AuAg12In2Sn (space group P4mm), neutral Ag vacancy (site 8 of 8), 32-atom cell, from the pure elements
functional: PET-OMAD-S (machine-learned potential)
energy of formation: 0.64 eV